Calculations on the monoclinic Al2Ag2TeS3 (110) surface [#5] (Ag-terminated, with S beneath, from the bulk band edges) with HSE06 yield a surface ionization potential of 6.1 eV. Calculations on trigonal PbAg2Cs3Br9 [#164] with r²SCAN+rVV10 yield a Re(ε) at 633 nm of 1.6 and an imaginary part of the dielectric function at 633 nm of 1.1. With r²SCAN+rVV10, we obtain for Al (100) on a Nb3B4 (001) substrate an interface separation energy of 4.00 J/m², a minimum distance across the interface d_min of 2.50 Å and a contact potential Vc of 0.398 eV. With HSE06, we obtain for cubic MnZr3O [#221] a B0 of 137 GPa. Calculations on monoclinic Cd3Cs2Br8 [#12] with r²SCAN+rVV10 yield an electron effective mass m* of 0.41 m0. With r²SCAN+rVV10, we obtain for NaAg2TcBr8 [P2/m] a monolayer total magnetic moment of 2 μB per formula unit, a monolayer thickness between outermost atomic centers of 3.24 Å, a layer strain upon isolation from the bulk of 0.0 %, a center-to-center distance between adjacent layers in the bulk of 6.01 Å and a shortest distance between atoms in adjacent layers of 3.45 Å. Calculations on amorphous Si–C–H (19 at.% Si, 42 at.% C and 39 at.% H, density 1.984 g/cm³) with r²SCAN+rVV10 (remark: a learned potential made the glass) yield a cv (harmonic, 100 K) of 0.214 J/(g K), a cv (harmonic, 150 K) of 0.395 J/(g K), a cv (harmonic, 200 K) of 0.578 J/(g K), a cv (harmonic, 250 K) of 0.755 J/(g K), a cv (harmonic, 300 K) of 0.919 J/(g K) and a cv (harmonic, 400 K) of 1.19 J/(g K). Calculations on C15 Zn2Mg with r2SCAN yield a ΔEf of -0.2 eV atom⁻¹. When Zn2Mg (Zn2Mg type (C14), P63/mmc) is measured, the formation enthalpy is -32.7 kJ/mol (298 K). Calculations on rhombohedral V2MnSe4S2 [#160] (300 K) with r²SCAN+rVV10 yield a frequency at 50% cumulative lattice thermal conductivity for 100 nm grains of 87 1/cm and a frequency at 90% cumulative lattice thermal conductivity for 100 nm grains of 156 1/cm. Calculations on triclinic Fe2TiV3P6O24 [#1] with HSE06 yield a computed energy band gap of 1.5 eV. Calculations on orthorhombic SnInCuS4 [#74] with r²SCAN+SOC (remark: The undoped crystal's own electrons and holes change the coefficient by 10 μV/K or more up to 10¹⁸ per cm³ at 600 K and up to 10¹⁹ at 900 K, and the second set's often at heavier doping and lower temperature too. Those values, of which some even have their sign reversed, hang on the gap, and on giving electrons and holes the same relaxation time. r2SCAN usually makes a gap too narrow. HSE06 gives these bands a gap of 1.32 eV) yield an intrinsic Saa(600 K) of -256 uV/K, an intrinsic Saa(900 K) of -226 uV/K, a thermopower S (undoped, b direction, 600 K) of -287 uV/K, a thermopower S (undoped, b direction, 900 K) of -243 uV/K, an intrinsic Seebeck coefficient along the c axis at 600 K of -369 uV/K and an intrinsic Seebeck coefficient along the c axis at 900 K of -283 uV/K. Calculations on C9H21Bi [Pc] with r²SCAN+rVV10 shifted to the HSE06 gap yield a refractive index n (λ → ∞) of 1.75, an ε∞ of 3.06, an optical constant n at 589 nm of 1.79, a long-wavelength birefringence of 0.025, a birefringence at 589 nm of 0.029 and a Vd of 26. Calculations on monoclinic Mn3O4F2 [#14] with HSE06 yield a magnitude of the largest Mn magnetic moment within atomic spheres of 3.37 μB. Calculations on cubic Mg24Tb5 [#217] with r2SCAN yield a DOS at EF of 0.61 per eV per atom. With AMSET without the carriers' screening of phonons (r²SCAN's bands fitted to HSE06's, with spin-orbit coupling), we obtain for monoclinic Ca2P2Se6 [#14] a relative contribution of polar optical phonons to electron scattering in the pure crystal at 600 K of 98 %, a thermoelectric power factor (PF) anisotropy ratio, best/worst axis, with electron doping optimised for the best axis (AMSET, T = 600 K) of 2.4, an AMSET-calculated best-axis power factor (PF) at 600 K, maximized over electron concentration of 7.3 μW/(cm K²), an electron conductivity σn at 600 K (10¹⁹ electrons/cm³, AMSET) of 3 S/cm and an electron mobility at n = 10¹⁹ cm⁻³ and 600 K (AMSET) of 2 cm2/V·s. With LAK, we obtain for NaAgTe [P63/mmc] a cell volume per atom of 28 Å^3/atom.